* Lu2Ni3Si5 [Ibam, no. 72]: r2SCAN ħω_p 3.36 eV, root-mean-square Fermi velocity 5.06 ×10⁵ m/s, bulk resistivity × electron mean free path 23.8 ×10⁻¹⁶ Ω m², ω_p,min 2.75 eV, plasma frequency along the direction where it is highest 3.71 eV, ρ_0λ along the best axis 19.6 ×10⁻¹⁶ Ω m²
* TlFeOsO6 [P312, no. 149]: r²SCAN+U ħω_p 1.65 eV, root-mean-square Fermi velocity 2.00 ×10⁵ m/s, bulk resistivity × electron mean free path 42.5 ×10⁻¹⁶ Ω m², ω_p,min 1.52 eV, plasma frequency along the direction where it is highest 1.87 eV, ρ_0λ along the best axis 34.9 ×10⁻¹⁶ Ω m²
* Sr2MgZn3In4 [P-4m2, no. 115]: r2SCAN ħω_p 5.30 eV, root-mean-square Fermi velocity 8.15 ×10⁵ m/s, bulk resistivity × electron mean free path 14.9 ×10⁻¹⁶ Ω m², ω_p,min 4.59 eV, plasma frequency along the direction where it is highest 5.62 eV, ρ_0λ along the best axis 13.1 ×10⁻¹⁶ Ω m²
* Co6CuGa5 [Immm, no. 71]: r2SCAN ħω_p 2.92 eV, root-mean-square Fermi velocity 3.16 ×10⁵ m/s, bulk resistivity × electron mean free path 19.7 ×10⁻¹⁶ Ω m², ω_p,min 2.33 eV, plasma frequency along the direction where it is highest 3.73 eV, ρ_0λ along the best axis 12.6 ×10⁻¹⁶ Ω m²
* Sr3Ir4Ge4 [I-43m, no. 217]: r2SCAN ħω_p 2.14 eV, root-mean-square Fermi velocity 2.24 ×10⁵ m/s, bulk resistivity × electron mean free path 30.6 ×10⁻¹⁶ Ω m²
* ErCo2B2 [I4/mmm, no. 139]: r2SCAN ħω_p 4.56 eV, root-mean-square Fermi velocity 5.53 ×10⁵ m/s, bulk resistivity × electron mean free path 13.5 ×10⁻¹⁶ Ω m², ω_p,min 4.09 eV, plasma frequency along the direction where it is highest 5.39 eV, ρ_0λ along the best axis 9.63 ×10⁻¹⁶ Ω m²
* VNi2Pt [I-4m2, no. 119]: r2SCAN ħω_p 3.96 eV, root-mean-square Fermi velocity 3.21 ×10⁵ m/s, bulk resistivity × electron mean free path 10.7 ×10⁻¹⁶ Ω m², ω_p,min 3.56 eV, plasma frequency along the direction where it is highest 4.15 eV, ρ_0λ along the best axis 9.64 ×10⁻¹⁶ Ω m²
* ScPdSn [P-62m]: r2SCAN ħω_p 3.53 eV, root-mean-square Fermi velocity 3.99 ×10⁵ m/s, bulk resistivity × electron mean free path 16.7 ×10⁻¹⁶ Ω m², ω_p,min 2.86 eV, plasma frequency along the direction where it is highest 4.57 eV, ρ_0λ along the best axis 10.9 ×10⁻¹⁶ Ω m²
* Mg2AuZn [Fm-3m, no. 225]: r2SCAN ħω_p 8.70 eV, root-mean-square Fermi velocity 13.5 ×10⁵ m/s, bulk resistivity × electron mean free path 8.96 ×10⁻¹⁶ Ω m²
* Co3Ir5 [Cmmm, no. 65]: r2SCAN ħω_p 3.26 eV, root-mean-square Fermi velocity 2.42 ×10⁵ m/s, bulk resistivity × electron mean free path 13.0 ×10⁻¹⁶ Ω m², ω_p,min 2.79 eV, plasma frequency along the direction where it is highest 3.51 eV, ρ_0λ along the best axis 11.7 ×10⁻¹⁶ Ω m²
* Sc2VGaN [P4/mmm, no. 123]: r2SCAN ħω_p 2.51 eV, root-mean-square Fermi velocity 2.81 ×10⁵ m/s, bulk resistivity × electron mean free path 23.5 ×10⁻¹⁶ Ω m², ω_p,min 2.38 eV, plasma frequency along the direction where it is highest 2.56 eV, ρ_0λ along the best axis 23.4 ×10⁻¹⁶ Ω m²
* Nb2RuB2 [P4/mbm, no. 127]: r2SCAN ħω_p 4.30 eV, root-mean-square Fermi velocity 4.16 ×10⁵ m/s, bulk resistivity × electron mean free path 12.0 ×10⁻¹⁶ Ω m², ω_p,min 3.94 eV, plasma frequency along the direction where it is highest 4.95 eV, ρ_0λ along the best axis 8.61 ×10⁻¹⁶ Ω m²
* Pu2I5 [C2/c, no. 15]: r²SCAN+U ħω_p 0.27 eV, root-mean-square Fermi velocity 0.31 ×10⁵ m/s, bulk resistivity × electron mean free path 230 ×10⁻¹⁶ Ω m², ω_p,min 0.15 eV, plasma frequency along the direction where it is highest 0.39 eV, ρ_0λ along the best axis 122 ×10⁻¹⁶ Ω m²
* BaCu5Ga2 [Immm, no. 71]: r2SCAN ħω_p 5.04 eV, root-mean-square Fermi velocity 6.13 ×10⁵ m/s, bulk resistivity × electron mean free path 12.6 ×10⁻¹⁶ Ω m², ω_p,min 3.93 eV, plasma frequency along the direction where it is highest 6.06 eV, ρ_0λ along the best axis 8.68 ×10⁻¹⁶ Ω m²
* Zr6MoCo5 [Cmmm]: r2SCAN ħω_p 3.80 eV, root-mean-square Fermi velocity 3.91 ×10⁵ m/s, bulk resistivity × electron mean free path 14.8 ×10⁻¹⁶ Ω m², ω_p,min 3.66 eV, plasma frequency along the direction where it is highest 3.89 eV, ρ_0λ along the best axis 14.6 ×10⁻¹⁶ Ω m²
* Y3InO [P4/nmm, no. 129]: r2SCAN ħω_p 1.82 eV, root-mean-square Fermi velocity 3.06 ×10⁵ m/s, bulk resistivity × electron mean free path 49.7 ×10⁻¹⁶ Ω m², ω_p,min 1.66 eV, plasma frequency along the direction where it is highest 1.89 eV, ρ_0λ along the best axis 45.5 ×10⁻¹⁶ Ω m²